Computed values

interface between Lu3Si5 and ZnO(10-10) by r²SCAN with HSE06 band edges (remark: this method failed its lab check) => EF − Ev at the interface 2.46 eV
RbCdCl2Br (P4/mmm, no. 123) by BLYP => elastic-constant Debye temperature TD 187.7 K
monoclinic aluminum niobate, at a temperature of 300 K by DFT (r2SCAN) => median heat-carrier MFP 76 nm, median group speed of heat-conducting phonon modes 4.0 km s⁻¹, median relaxation time of heat-carrying phonons 15 ps
BeAl2S4 (I-42m, no. 121) by DFT (r2SCAN) => max. principal κL (300 K, BTE, r2SCAN) 28.38 W/m-K